Simulation summary

Crystal & Space group & Theory & Result \\
\hline
InGaO3 & R-3 & GGA-PBE & unit cell volume (hexagonal axes) 348.8 Å³; number of formula units Z 6; volume per atom 11.63 Å³ \\
Sc5Se4S & I4/m & r2SCAN+SOC & conventional cell volume 398.1 Å³; number of formula units Z 2 \\